Calculated properties

[DFT-HSE06] diamond cubic Si (space group Fd-3m, cubic), O-C pair (O_i–C_Si): pairing energy ((C_Si–O_i)^{×} formed from C_Si^{×} + O_i^{×}, isolated defects minus complex) = 0.56 eV
[r2SCAN+U shifted to the HSE06 gap] Sr2CoNbO6 (space group Fm-3m): n∞ = 2.23, optical permittivity ε_opt = 4.96, optical constant n at 589 nm = 2.30, Abbe number Vd = 22, direct optical absorption onset E_onset at 1 μm⁻¹ = 3.94 eV, computed onset–gap separation (E_onset − E_gap) = 0.14 eV
[EAM (force field)] Pt2Co3 (space group R-3m): mean atomic volume = 13 Å^3/atom
[DFT-r2SCAN] AuIn3Na3O8 (space group C2/m, monoclinic): total magnetic moment per atom = 0.0 μB per atom
[DFT-r2SCAN] Ca3RhSr (space group Pm-3m, cubic): site-resolved magnetic moment (Sr) = 0.15 μ_B, site-resolved magnetic moment (Rh) = 0.16 μ_B
[r2SCAN+rVV10] Se6SnTl2U2 (space group C2/m, monoclinic), Mössbauer signal from 119Sn nuclei: Sn isomer shift relative to CaSnO3 or SnO2 = 3.86 mm/s, ΔEQ(Sn) = 0.14 mm/s, electric field gradient Vzz at Sn = -1.72 ×10²¹ V/m², asymmetry parameter η of the Sn EFG tensor = 0.10
[r2SCAN+rVV10] BrClSr2Te (space group C2/m, monoclinic): computed lowest direct bandgap = 3.25 eV, computed SOC-corrected band gap = 3.14 eV
[r2SCAN with spin–orbit coupling] LaO2TeY (space group I4mm, tetragonal), electron transport: thermopower at 300 K for a doping level of 1e+18 cm⁻³ = -709 μV/K, thermopower at 300 K for a doping level of 1e+19 cm⁻³ = -511 μV/K, thermopower at 300 K for a doping level of 1e+20 cm⁻³ = -311 μV/K, thermopower at 300 K for a doping level of 1e+21 cm⁻³ = -106 μV/K